zinc blende CdTe; HSE06 hybrid DFT; total magnetization 0.00 μB per formula unit
ScZrO2N (space group Ibca); r²SCAN+rVV10; total magnetization 0.00 μB per formula unit
hexagonal FeSe (space group P63/mmc, hexagonal); DFT-LDA (remark: other calculations of this phase find no net moment); total magnetization 2.18 μB per formula unit
NdAuSn (space group P63mc, hexagonal); DFT (PBE) (remark: 4f moments left out); total magnetization 0.00 μB per formula unit
Zr2Co (space group I4/mmm, tetragonal); revTPSS (remark: another spin order may be lower); total magnetization 1.23 μB per formula unit
VBrF (space group R-3m); r²SCAN+rVV10; total magnetization 0.00 μB per formula unit
CrFePt2 (space group Pmm2); DFT (PBEsol) (remark: not the ground state; doubtful); total magnetization 2.10 μB per formula unit
FeMo2O4 (space group C2/m, monoclinic); r²SCAN+U; total magnetization 0.00 μB per formula unit
NaAgTe (space group P63/mmc, hexagonal); r2SCAN meta-GGA; total magnetization 0.00 μB per formula unit
LaZn13 (space group Fm-3c); r2SCAN meta-GGA; total magnetization 0.00 μB per formula unit
LaCd4Bi4 (space group C2/m, monoclinic); r2SCAN meta-GGA; total magnetization 0.00 μB per formula unit
CoP (space group Pnma, orthorhombic); revTPSS; total magnetization 0.00 μB per formula unit
MnS (space group P63mc); HSE12s (remark: not the ground state); total magnetization 5.00 μB per formula unit
HgTi15O32 (space group P-1, triclinic); r²SCANh; total magnetization 0.00 μB per formula unit
Cu2B2SeS3 (space group C2, monoclinic); r2SCAN meta-GGA; total magnetization 0.00 μB per formula unit
Ba2TiOF6 (space group Cc, monoclinic); HSE06 hybrid DFT; total magnetization 0.00 μB per formula unit